Computed values

SrCr2PaO8 (space group I-4m2) by r2SCAN+U -> hole effective mass in the ab plane 6.9 m₀, m*h,∥c 2.0 m₀
NaCmBr4 (space group P-1, no. 2) by r2SCAN+rVV10 -> hole effective mass mh* at 9° from [001] 2.4 m₀, m* of holes at 15° from the normal to (100) 3.5 m₀, hole effective mass mh* at 16° from [010] 11 m₀
Cs3RuCl6 (space group C2/m, no. 12) by r2SCAN+rVV10 -> m*h,b 6.4 m₀, valence-band hole effective mass at an angle of 3° to a 9.4 m₀, effective mass of holes at 3° to the ab-plane normal 45 m₀
Rb2YAcS4 (space group P2/m, no. 10) by r2SCAN+rVV10 -> valence-band hole effective mass at an angle of 8° to a 0.68 m₀, m*h,b 1.4 m₀, effective mass of holes at 8° to the ab-plane normal 3.9 m₀
FeZrTaO6 (space group P4_2nm, no. 102) by r2SCAN+U -> hole effective mass in the ab plane 2.0 m₀, m*h,∥c 2.4 m₀
La2CuFeO6 (space group P21/c) by r2SCAN+U -> valence-band hole effective mass at an angle of 2° to a 0.43 m₀, m*h,b 0.48 m₀, effective mass of holes at 2° to the ab-plane normal 2.9 m₀
CsFeScTe3 (space group P2_1/m, no. 11) by r2SCAN+rVV10 -> m*h,b 0.22 m₀, hole effective mass mh* at 8° to the [101] axis 2.6 m₀, hole effective mass mh* at 6° to the [10−1] axis 13 m₀
Sr6Si2NH (space group P2_1/c, no. 14) by r2SCAN+rVV10 -> valence-band hole effective mass at an angle of 5° to a 0.75 m₀, m*h,b 0.77 m₀, effective mass of holes at 5° to the ab-plane normal 0.90 m₀
Na4SmDy3S8 (space group R-3m, no. 166) by r2SCAN -> hole effective mass in the ab plane 0.90 m₀, m*h,∥c 2.0 m₀
Sr2(OH)2BrCl (space group P3m1, no. 156) by r2SCAN -> hole effective mass in the ab plane 2.1 m₀
LiAgPa2O6 (space group R3, no. 146) by r2SCAN -> hole effective mass in the ab plane 2.7 m₀, m*h,∥c 16 m₀
NaTl2PSe4 (space group I-42m) by r2SCAN+rVV10 -> hole effective mass in the ab plane 0.52 m₀, m*h,∥c 4.0 m₀
Ca2GdTaO6 (space group Pc, no. 7) by r2SCAN -> effective mass of holes at 9° to the ab-plane normal 4.9 m₀, m*h,b 8.0 m₀, valence-band hole effective mass at an angle of 9° to a 11 m₀
ZnFe3O(PO4)3 (space group P2_1/m, no. 11) by r2SCAN+U -> m*h,b 1.5 m₀
Rb2SrP2O6 (space group C2/m, no. 12) by r2SCAN -> hole effective mass mh* at 13° from [001] 0.90 m₀, m*h,b 2.3 m₀, m* of holes at 13° from the normal to (100) 3.4 m₀
BaSr2Al2P4 (space group C2/m) by r2SCAN+rVV10 -> hole effective mass mh* at 10° from [001] 0.37 m₀, m*h,b 0.52 m₀, m* of holes at 10° from the normal to (100) 1.2 m₀
CsSb(PO4)2 (space group R-3) by r2SCAN -> hole effective mass in the ab plane 4.9 m₀, m*h,∥c 2.6 m₀
Cs2Cu2HfTe4 (space group C222, no. 21) by r2SCAN+rVV10 -> m*h,b 0.62 m₀, m*h,∥c 1.9 m₀, effective mass of holes in the a direction 1.9 m₀
MnZrO4 (space group P2/c, no. 13) by r2SCAN+U -> hole effective mass mh* at 6° from [001] 2.0 m₀, m*h,b 8.4 m₀, m* of holes at 6° from the normal to (100) 12 m₀
Zn4Ta2O9 (space group P-3c1, no. 165) by r2SCAN -> hole effective mass in the ab plane 1.5 m₀, m*h,∥c 2.0 m₀
MgGe2O5 (space group C2/c, no. 15) by r2SCAN -> effective mass of holes at 18° to the ab-plane normal 1.5 m₀, m*h,b 6.6 m₀, valence-band hole effective mass at an angle of 18° to a 6.6 m₀
BaMgMo2O8 (space group P-3m1, no. 164) by r2SCAN -> hole effective mass in the ab plane 2.4 m₀
Rb2WCl6 (space group C2/m, no. 12) by r2SCAN+U+rVV10 -> m*h,b 2.5 m₀, m*h,∥c 4.6 m₀, hole effective mass perpendicular to the bc plane 46 m₀
BaCuTe2O7 (space group Ama2, no. 40) by r2SCAN -> m*h,∥c 2.3 m₀, effective mass of holes in the a direction 23 m₀